Calculated properties

| crystal | space group | functional | result |
|---|---|---|---|
| NbZn2Ga | P4/mmm | r2SCAN+rVV10 | unit cell volume (Z = 1) 59.24 Å³ |
| InGaAlSb₃ | No. 156 | DFT-PBE | unit cell volume (6 atoms) 193.3 Å³ |
| Pt₆Ge₂S | No. 189 | DFT-r2SCAN | unit cell volume 141.7 Å³; number of formula units Z 1; volume per atom 15.74 Å³ |
| In3GaSe4 | I422 | PET-OMat-S (machine-learned potential) | unit cell volume 444.6 Å³; number of formula units Z 2 |